First-principles data

crystal & space group & system & expt. & functional & result \\
\hline
TlAl$_{2}$TeBr$_{5}$ & #2 & - & - & HSEsol & calculated lowest direct bandgap 4.59 eV; calculated SOC-corrected band gap 4.28 eV; density ρ 3.91 g/cm3; ΔE vs. competing phases 4 meV/atom \\
SiC & #156 & +2% [1$\bar{1}$00] uniaxial strain & unstrained SiC (cubic, F-43m): smallest direct gap 6.0 eV (300 K) & HSE06 & calculated min. direct gap 3.237 eV \\